First-principles data

| formula | system | functional | remark | work function Φ [eV] |
|---|---|---|---|---|
| LaRhGe | (11-20)-cut slab, about 8 Å thick, orientation given in the ordered crystal's axes, with silicon in place of the outermost germanium | HSE | doubtful: this k-mesh is coarse for a metal | 3.84 |